formula	space group	method	remark	result	observed
LiNbO3-type zinc metastannate	-	DFT (r2SCAN)	-	electronic contribution to the dielectric constant 4.32; minimum optical phonon frequency at q = 0 110 cm⁻¹; highest optical phonon frequency for q → 0 including the nonanalytic term 705 cm⁻¹; mean infrared-active phonon frequency 194 cm⁻¹	-
blossite (copper pyrovanadate)	-	PBEsol+U	-	electronic contribution to the dielectric constant 5.18; ionic dielectric constant 9.03; n 2.28; optical birefringence 0.178; below-gap reflectance 0.152; α_el 19.7 Å³ per formula unit	Cu2V2O7 (β, C2/c): refractive index 2.055 (at 589 nm)
Ba3Co4O12Sr	Pmm2	r2SCAN+U and HSE06	has imaginary modes	electronic contribution to the dielectric constant 5.18; n 2.28; optical birefringence 0.707; below-gap reflectance 0.152; α_el 36.0 Å³ per formula unit; highest longitudinal-optic (LO) polar mode frequency 696 cm⁻¹	-
K2Mo3O10	C2/c	HSE06+D3	-	electronic contribution to the dielectric constant 3.05	-
TiV2O4	Fd-3m	PBEsol+U	-	electronic contribution to the dielectric constant 7.99; ionic dielectric constant 3.79; n 2.83; optical birefringence 0.000; below-gap reflectance 0.228; α_el 12.7 Å³ per formula unit	-
strontium sulfite	P2_1/m	hybrid DFT (HSE06)	-	electronic contribution to the dielectric constant 2.89; n 1.70; optical birefringence 0.071; below-gap reflectance 0.067; α_el 6.53 Å³ per formula unit	-
gallium fluoride	R-3c	hybrid DFT (HSE06)	-	electronic contribution to the dielectric constant 2.16; n 1.47; optical birefringence 0.008; below-gap reflectance 0.036; α_el 3.07 Å³ per formula unit	refractive index 1.457 (at 589 nm)
Dy2GeO5	C2/c	DFT (r2SCAN)	-	electronic contribution to the dielectric constant 3.51; ionic dielectric constant 8.10; n 1.87; optical birefringence 0.024; below-gap reflectance 0.092; α_el 12.2 Å³ per formula unit	-
CuO6WZn2	P1	hybrid DFT (HSE06)	-	electronic contribution to the dielectric constant 4.73; n 2.18; optical birefringence 0.152; below-gap reflectance 0.137; α_el 14.6 Å³ per formula unit	-
Cu3Li2Na3O12Ti4	P-62m	r2SCAN+U	-	electronic contribution to the dielectric constant 4.94; minimum optical phonon frequency at q = 0 68 cm⁻¹; highest optical phonon frequency for q → 0 including the nonanalytic term 772 cm⁻¹; lowest IR-active phonon frequency 163 cm⁻¹; static birefringence Δn(0) 2.36	-
C14H10MnN6Ni	C2/m	hybrid DFT (HSE06)	-	electronic contribution to the dielectric constant 2.72; n 1.65; optical birefringence 0.131; below-gap reflectance 0.060; α_el 32.3 Å³ per formula unit	-
magnesium silicon nitride	P4_12_12	DFT (r2SCAN)	-	electronic contribution to the dielectric constant 4.02; minimum optical phonon frequency at q = 0 130 cm⁻¹; highest optical phonon frequency for q → 0 including the nonanalytic term 1049 cm⁻¹	-